Simulation summary

crystal	functional	remark	result
4H-SiC with an a-Si0.8Hf0.2O2 overlayer	r2SCAN with hybrid band edges	a learned potential made the glass	valence band offset ΔEv (positive if lower in the insulator) 3.419 eV
largely disordered AlAu electrode on a-HfO2, interfacial oxygen 4.5 nm⁻²	r2SCAN with HSE06 band edges	a learned potential made the glass; doubtful	p-type barrier height 4.124 eV
4H-SiC with an a-Ta0.8Nd0.2O2.3 overlayer	r2SCAN with hybrid band edges	a learned potential made the glass; 4f levels left out	valence band offset ΔEv (positive if lower in the insulator) 2.185 eV
GaN with an a-Si0.6Sc0.4O1.8 overlayer	r2SCAN with hybrid band edges	a learned potential made the glass	valence band offset ΔEv (positive if lower in the insulator) 1.48 eV
W3Ti on amorphous Al2O3	r2SCAN with HSE06 band edges	a learned potential made the glass; doubtful	p-type barrier height 4.389 eV
largely disordered AuTi electrode on a-HfO2, interfacial oxygen 4.5 nm⁻²	r2SCAN with HSE06 band edges	a learned potential made the glass; doubtful	p-type barrier height 3.881 eV
Ir3Hf electrode on a-HfSiO4	r2SCAN with HSE06 band edges	a learned potential made the glass; doubtful	p-type barrier height 4.372 eV
MoV electrode on a-ZrO2	r2SCAN with HSE06 band edges	a learned potential made the glass; doubtful	p-type barrier height 3.95 eV
crystalline Nb3TiN4 electrode on a-HfSiO4, interfacial oxygen 7 nm⁻²	r2SCAN with HSE06 band edges	a learned potential made the glass; doubtful	p-type barrier height 2.676 eV
BaIr electrode on a-HfO2	r2SCAN with HSE06 band edges	a learned potential made the glass; doubtful	p-type barrier height 4.61 eV
Al3Ir electrode on a-HfO2	r2SCAN with HSE06 band edges	a learned potential made the glass; doubtful	p-type barrier height 4.32 eV
crystalline V3Ti electrode on a-ZrO2, interfacial oxygen 2 nm⁻²	r2SCAN with HSE06 band edges	a learned potential made the glass; doubtful	p-type barrier height 4.181 eV
Ni3Ir on amorphous ZrO2	r2SCAN with HSE06 band edges	a learned potential made the glass; doubtful	p-type barrier height 3.443 eV
crystalline Au3Pd on amorphous HfO2 with 7 O/nm² between them	r2SCAN with HSE06 band edges	a learned potential made the glass; doubtful	p-type barrier height 1.216 eV
In3Ru electrode on a-ZrO2	r2SCAN with HSE06 band edges	a learned potential made the glass; doubtful	p-type barrier height 3.945 eV
Pt3Si electrode on a-HfO2	r2SCAN with HSE06 band edges	a learned potential made the glass; doubtful	p-type barrier height 3.04 eV